{"compound": "ZrRb2Te2Se", "space_group": "Cmc21, no. 36", "method": "r2SCAN+rVV10, at 0 K, by one route", "P_s [μC cm⁻²]": 7.5}
{"compound": "Sn2ZrF8", "space_group": "C2, no. 5", "method": "rev-vdW-DF2, at 0 K, by one route", "P_s [μC cm⁻²]": 28.9}
{"compound": "Bi2NiTiO6", "space_group": "R3", "method": "r2SCAN+U, at 0 K, by one route", "P_s [μC cm⁻²]": 100.1}
{"compound": "H2O", "space_group": "I41md", "method": "r2SCAN+rVV10, at 0 K, by one route", "P_s [μC cm⁻²]": 45.9}
{"compound": "MnPbLi2F6", "space_group": "R3, no. 146", "method": "r2SCAN+U, at 0 K, by one route", "P_s [μC cm⁻²]": 47.0}
{"compound": "CuI", "space_group": "P3m1", "method": "r2SCAN+rVV10, at 0 K, by one route", "P_s [μC cm⁻²]": 6.5}